Calculated properties

Calculations on monoclinic C2H6Cl2SO (P21) (under 2 GPa) with r2SCAN+D3(BJ) yield a distance from hydrogen to the furthest atom in its first coordination sphere of 1.089 Å and a volume strain εV of -12.30 %.